Compound & Space group & Functional & r2SCAN+SOC band gap [eV] \\
\hline
sulvanite-type copper vanadium telluride & - & r2SCAN + SOC & 0.65 \\
Cs2ScInBr6 & R-3, #148 & r2SCAN + SOC & 2.37 \\
AuInS2 & P2/c, #13 & r2SCAN + SOC & 0.90 \\
Hg4CdAs2I4 & P2_1, #4 & r2SCAN + SOC & 0.97 \\